r²SCAN run on HfGa3 [Pm-3m] finished: reflectance dip wavelength = 530 nm, R at the reflectance dip = 55 %
r²SCAN+rVV10 run on cubic Bi4Si3O12(110) on trigonal TiS2(0001) finished: ideal work of separation (W_sep) = 0.24 J m-2, shortest interfacial contact distance = 1.63 Å, interface dipole potential step ΔV = -1.14 eV
r²SCAN+rVV10 with HSE06 band edges run on cubic TiPtSn(110) with a MAX-phase Ti2GaN(10-10) overlayer (remark: this method failed a lab check: a barrier's change between two metals on one substrate) finished: n-type barrier height = 0.79 eV, p-type barrier height = 0.42 eV
r²SCAN run on Zn8Sb (zinc antimonide) [I4/mmm, tetragonal] (remark: elastically unstable) finished: elastic stiffness C11 = 45.6 GPa, elastic stiffness C12 = 132 GPa, elastic stiffness C13 = 47.6 GPa, elastic stiffness C33 = 125 GPa, elastic stiffness C44 = -12.0 GPa, elastic stiffness C66 = 33.7 GPa
r²SCAN run on Y2CF2 [P-3m1] finished: electron Fröhlich coupling constant = 1.54, Eb (electron polaron) = 97 meV, electron polaron effective mass = 0.80 m_e, mean longitudinal optical phonon energy = 62 meV
r²SCAN run on Ba4Sb6O19 [I23, cubic] finished: NN Sb–O separation = 1.97 Å, NN Ba–O separation = 2.51 Å
r²SCAN run on Mg-Ga compound MgGa8 [I4/mmm, tetragonal] (remark: elastically unstable) finished: theoretical density = 6.00 g/cc
HSE06 run on CsNaV2Cl8 (cesium sodium vanadium chloride) [R-3, rhombohedral] finished: size of the largest magnetic moment inside any vanadium atomic sphere = 1.66 μ_B
r²SCAN+U run on CrGeWO6 [P42nm, tetragonal] finished: Neel temperature = 85 K, magnetic transition temperature from mean-field theory (MFT) = 151 K, Curie–Weiss temperature = -22 K, energy width of the spin-wave spectrum = 89 meV, highest magnon speed = 10 km s⁻¹, minimum magnon velocity v_min = 5.1 km s⁻¹
r²SCAN run on Mg-Ir compound MgIr [Pm-3m, cubic] finished: ε1 at 633 nm = -8.7, imaginary part of the dielectric function at 633 nm = 4.6
r²SCAN run on Na2(OH)Cl [P21/m] finished: number of electrons in occupied 2p states per O atom = 5.2, centroid of the occupied O 2p PDOS (E_VBM = 0) = -1.27 eV, number of electrons in occupied 1s states per H atom = 0.3, centroid of the occupied H 1s PDOS (E_VBM = 0) = -4.23 eV, number of electrons in occupied 3p states per Cl atom = 5.7, centroid of the occupied Cl 3p PDOS (E_VBM = 0) = -1.60 eV
HSE06 run on Zn2HfO4 [C2/m], -0.5% biaxial strain in the (010) plane finished: longest Zn–X distance (X = first-shell neighbor) = 2.044 Å, perpendicular strain ε⊥ along the (010) normal = 0.327 %